Simulation summary

MgP2 (P43212), Mg vacancy by r2SCAN with HSE06 band edges (remark: further charges may be stable) -> N_unpaired (q = +1) 1, N_unpaired (q = -1) 1, N_unpaired (q = -2) 0.00
triclinic FeSbO₂Cl (P1, No. 1) by r2SCAN+U+rVV10 -> volume per atom 16.0 Å^3/atom
CaF₂(111) with an Au(111) overlayer by r2SCAN+rVV10 (remark: this method failed a lab check: a work of adhesion's change between two substrates) -> work of separation W_sep 0.420 J/m², W_adh (upper limit 2 × metal surface energy) 0.422 J/m², Young–Dupré contact angle 131 deg
Ar(111) (Fm3̄m) with a LaZn₅(0001) (P6/mmm) overlayer by r2SCAN+rVV10 -> shortest interfacial contact distance 3.35 angstrom, interfacial dipole 0.495 eV
monoclinic Ca₅Si₂N₆ (C2/c, No. 15) by r2SCAN meta-GGA -> electron effective mass m* 0.52 m0
rhombohedral Mn₂Co₄AlSi (R3̄m, No. 166), double counting: fixed, bands: r2scan, kelvin: 600 by r2SCAN+DMFT at 600 K with a fixed double counting -> sensitivity of the electrical resistivity to a factor-of-ten decrease in the assumed scattering rate 22 %, paramagnetic-state power factor at 600 K from dynamical mean-field theory 0.1 μW/(cm K²), electronic contribution to the thermal conductivity of the paramagnetic phase at 600 K (DMFT) 8.4 W/m·K
CuMg2GaSe4 (I-42m), electrons by HSE06+SOC -> (S²σ/τ)_max at T = 600 K subject to abs(S) ≥ 100 μV/K 4.5 ×10¹⁰ W/(m K² s), (S²σ/τ)_max at T = 900 K subject to abs(S) ≥ 100 μV/K 9.1 ×10¹⁰ W/(m K² s)
monoclinic FrHBr₂ (C2/c, No. 15) by HSE06 hybrid DFT -> calculated band gap 5.50 eV